Simulation summary

## Ra2FeWO6 in I4/mmm
r2SCAN+U results
maximum spin moment within an atomic sphere: 3.46 Bohr magnetons

## Sr2ScHO3 in P4/nmm
r²SCAN results
ΔHf: -2.82 eV/atom

## CaMgGe2O6 in C2/c, O vacancy, site 8f at 0.14 0.26 0.66
DD-RSH-CAM results
remark: further charges may be stable
transition level ε(2+/0) measured from the VBM: 4.21 eV
transition level ε(2+/0) measured down from the CBM: 2.94 eV

## Ti5In in Cmmm
r²SCAN results
remark: metallic, and in good metals electrons carry most of the heat
B/G: 2.12
speed of longitudinal sound waves: 5.69 km s⁻¹
transverse wave speed cT: 3.06 km s⁻¹
average sound speed v_avg: 3.42 km s⁻¹
Debye temperature: 388 K
lower limit of lattice thermal conductivity: 0.96 W/m-K